Computed values

According to DFT-r2SCAN, Nb$_2$Ni$_9$Ga (P4/mmm, tetragonal) has a main component V$_{zz}$ of the EFG tensor at Nb of 1.07 ×10²¹ V/m², an asymmetry parameter of the electric field gradient at Nb of 0.00, an abs(C$_Q$) for Nb of 8.29 MHz, a highest ν$_{NQR}$(Nb) of 1.38 MHz, a main component V$_{zz}$ of the EFG tensor at Ga of 0.25 ×10²¹ V/m² and an asymmetry parameter of the electric field gradient at Ga of 0.00.

According to r²SCAN+U, TmFeO3 (Pnma) has an effective electron mass in the a direction of 2.2 mₑ, a conduction-band effective mass along c of 5.2 mₑ and an electron mass parallel to the b-axis of 7.1 mₑ.

According to DFT-r2SCAN, Ca2YAg3 (P4/mmm) has a plasma frequency of 4.9 eV, a v$_F$,rms of 0.56 ×10⁶ m/s, a logarithmic average phonon frequency ω$_{log}$ of 9.4 meV, a λ-weighted rms phonon frequency √⟨ω²⟩ of 12 meV, a λ⟨(ħω)²⟩ of 55 meV² and an energy below which phonons contribute 50% of the EPC constant λ of 8.5 meV.

At the DFT-r2SCAN level, the (001) surface of CoGa3 (P42/mnm) (no spin) shows a surface energy of 1.18 J/m².

At the PET-MAD-S 1.6 (machine-learned potential) level, CsYTe2 (P63/mmc) shows a lowest zone-centre optic mode frequency (negative when imaginary) of 29.50 1/cm, a direction-averaged lattice contribution to the thermal conductivity at room temperature of 2.122 W m⁻¹ K⁻¹, a κ$_L$ (⊥ c, 300 K) of 2.473 W m⁻¹ K⁻¹, a κ$_{ph}$ ∥ c at room temperature of 1.420 W m⁻¹ K⁻¹ and an average lattice thermal conductivity of the isotopically pure crystal at room temperature of 2.131 W m⁻¹ K⁻¹.

According to HSE06 + spin-orbit coupling, holes in Bi6GeTe10 (R-3m) has a Seebeck coefficient S at room temperature and doping concentration 1e+18 cm⁻³ of 52 μV K⁻¹, a Seebeck coefficient S at room temperature and doping concentration 1e+19 cm⁻³ of 210 μV K⁻¹ and a Seebeck coefficient S at room temperature and doping concentration 1e+20 cm⁻³ of 117 μV K⁻¹.

According to BLYP, Magnéli phase V$_5$O$_9$ (P-1, triclinic) has a spin moment of vanadium of 1.28 Bohr magnetons.

According to DFT-r2SCAN, Zr2TiIn (P4/mmm) has a volume scaling exponent of the magnetic moment of 2.12 and a bulk modulus B of 93.9 GPa.